{"formula": "orthorhombic ordered Zr0.5Ti0.5Si", "sg": "Cmmm", "xc": "DFT (PBEsol)", "unit cell volume [Å³]": 126.7, "number of atoms in the cell": 8}
{"formula": "MoCoNiCu", "sg": "I-4m2", "xc": "DFT (PBEsol)", "unit cell volume [Å³]": 92.96, "number of atoms in the cell": 8}
{"formula": "rhombohedral HNaO6P2", "sg": "R32", "xc": "DFT (PBEsol)", "unit cell volume (hexagonal axes, 30 atoms) [Å³]": 219.3}
{"formula": "tetragonal GeSiTa", "sg": "I4mm", "xc": "DFT (PBEsol)", "unit cell volume (Z = 2) [Å³]": 90.78, "volume per atom [Å³]": 15.13}
{"formula": "tetragonal tungsten hemiboride (W2B)", "sg": "I4/mcm", "xc": "DFT (r2SCAN)", "unit cell volume [Å³]": 147.0, "number of atoms in the cell": 12}
{"formula": "rhombohedral CdMnTe2", "sg": "R3m", "xc": "SevenNet-l3i5 (machine-learned potential)", "remark": "not the ground state", "unit cell volume (hexagonal axes) [Å³]": 409.8, "number of formula units Z": 3, "volume per atom [Å³]": 34.15}
{"formula": "rhombohedral Ca2LaO6Ta", "sg": "R-3", "xc": "AM05", "unit cell volume (hexagonal axes, Z = 3) [Å³]": 429.7}
{"formula": "orthorhombic NbO8Ta2W", "sg": "Pmmm", "xc": "DFT (r2SCAN)", "unit cell volume [Å³]": 139.4, "number of atoms in the cell": 12}
{"formula": "C54-titanium disilicide", "xc": "SevenNet-l3i5 (machine-learned potential)", "unit cell volume (24 atoms) [Å³]": 340.1, "volume per atom [Å³]": 14.17}
{"formula": "hexagonal Hf3ScTa2", "sg": "P-62m", "xc": "DFT (r2SCAN)", "unit cell volume (Z = 1) [Å³]": 126.1, "volume per atom [Å³]": 21.02}
{"formula": "tetragonal AgKTe2", "sg": "I4/mmm", "xc": "r²SCAN+rVV10", "unit cell volume [Å³]": 491.5, "number of atoms in the cell": 16}
{"formula": "hcp elemental ruthenium", "xc": "WC", "unit cell volume [Å³]": 26.94, "number of atoms in the cell": 2}
{"formula": "ZrCo4Al", "sg": "F-43m", "xc": "DFT (r2SCAN)", "unit cell volume (Z = 4) [Å³]": 312.5, "volume per atom [Å³]": 13.02}
{"formula": "monoclinic Ag5Al5BeTe12Zn", "sg": "C2", "xc": "HSEsol", "unit cell volume [Å³]": 1387, "number of atoms in the cell": 48, "volume per atom [Å³]": 28.89}
{"formula": "Mg2TeSe", "sg": "P4/mmm", "xc": "PET-MAD-S 1.6 (machine-learned potential)", "unit cell volume [Å³]": 94.01, "number of formula units Z": 1}
{"formula": "hexagonal NbS4W", "sg": "P-6m2", "xc": "PBE+D3(BJ)", "unit cell volume (6 atoms) [Å³]": 107.9, "volume per atom [Å³]": 17.98}
{"formula": "monoclinic Lu2NbO8Ta", "sg": "P2", "xc": "DFT (r2SCAN)", "unit cell volume (12 atoms) [Å³]": 142.5}
{"formula": "rhombohedral scandium sesquioxide (Sc2O3)", "sg": "R-3c", "xc": "SevenNet-l3i5 (machine-learned potential)", "unit cell volume (hexagonal axes, Z = 6) [Å³]": 358.9}
{"formula": "monoclinic CrO6Sn2", "sg": "P21/c", "xc": "r²SCAN+U+rVV10", "unit cell volume (72 atoms) [Å³]": 805.0, "volume per atom [Å³]": 11.18}
{"formula": "Hg6ZnCdTe8", "sg": "P1", "xc": "DFT (PBEsol)", "unit cell volume (16 atoms) [Å³]": 538.8, "volume per atom [Å³]": 33.67}
{"formula": "pyrite-type palladium diarsenide", "xc": "MACE-MPA-0 (machine-learned potential)", "unit cell volume (Z = 4) [Å³]": 225.1}
{"formula": "orthorhombic K2SnTe3", "sg": "Cmce", "xc": "MACE-MPA-0 (machine-learned potential)", "unit cell volume (48 atoms) [Å³]": 1874}
{"formula": "tetragonal PW3", "sg": "I-42m", "xc": "DFT (r2SCAN)", "unit cell volume (32 atoms) [Å³]": 465.3, "volume per atom [Å³]": 14.54}
{"formula": "orthorhombic AlAs2Ga2P", "sg": "Imm2", "xc": "DFT (PBEsol)", "unit cell volume (12 atoms) [Å³]": 262.8}